1. monoclinic Y$_{3}$Sc$_{2}$S$_{7}$ (C2/m): r2SCAN meta-GGA (remark: metallic, and in good metals electrons carry most of the heat) B/G ratio 1.89, speed of sound (longitudinal) 6.23 km s⁻¹, transverse wave speed c$_{T}$ 3.47 km s⁻¹, average speed of sound 3.87 km s⁻¹, Debye temperature θ$_{D}$ 416 K, lower limit of lattice thermal conductivity 0.96 W/m·K
2. orthorhombic Ni$_{2}$PdO$_{4}$ (Cmmm): r2SCAN+U maximum local magnetic moment 1.68 μ_B, magnetization 0.00 T, energy by which FM order is favored over the best competing order -91 meV per magnetic atom
3. Bi2Te1.133Se1.867 (R-3m), random alloy: r2SCAN+rVV10 heat of mixing 14.2 meV per atom, interaction parameter Ω 0.100 eV per shared site, D$_{calc}$ 7.49 g/cm³, excess volume relative to Vegard's law 0.7 %
4. orthorhombic TcOF$_{3}$ (P2$_{1}$2$_{1}$2$_{1}$): r2SCAN meta-GGA computed band gap E$_{g}$ 0.51 eV